First-principles data

We ran r2SCAN on co-substituted Cu10Sn3 (Au on 2/20 Cu sites, Ga on 2/6 Sn sites) and found that its volume change on forming from the elements is -7.50 %, its heat of formation is -0.0267 eV/atom and its energy above competing phases is 0.042 eV/atom. We ran r2SCAN on hexagonal Ga4Pt6Sr in P-6m2, no. 187 and found that its energy above hull is 7 meV/atom, its cohesive energy is 5.09 eV/atom, its states at Fermi level is 0.35 per eV per atom, its unenhanced Sommerfeld coefficient is 9.1 mJ/(mol K²), its density is 13.87 g/cm³ and its formation energy with spin-orbit coupling is -0.758 eV/atom.